Simulation summary

r2SCAN+rVV10 gives rhombohedral Li1 Sn2 Te3 (space group #166) a unit-cell volume (hexagonal axes, Z = 6) of 1069 Å³.